Computed values

Q: What does DFT (r2SCAN) give for orthorhombic Ti3CrCo2 in Cmmm?
A: The Curie temperature is 544 K, the mean-field ordering temperature is 666 K and the ΘCW is 665 K.

Q: What does DFT (r2SCAN) give for tetragonal SrAgInF6 in P42nm?
A: The main component Vzz of the EFG tensor at Ag is 3.38 ×10²¹ V/m², the EFG asymmetry (Ag) is 0.83, the main component Vzz of the EFG tensor at Sr is 4.72 ×10²¹ V/m², the EFG asymmetry (Sr) is 0.09, the modulus of the strontium nuclear quadrupole coupling e²Qq/h is 34.8 MHz and the frequency of the uppermost Sr NQR line is 5.80 MHz.

Q: What does DFT (r2SCAN) give for Se in place of N at the interface of Pt(311) on GaN(10-10) (2.02×10¹⁴ per cm²) (remark: the reference site may not be converged; a lone dopant may differ; an idealized interface; this method failed its lab check on Si and Ge)?
A: The energy to transfer the dopant from the GaN interior to the interface is -3.10 eV.

Q: What does N12-SX give for the (11-20) surface of MgCd2HgTe4 in P3m1 (11.5 Å film)?
A: The surface IP is 5.53 eV.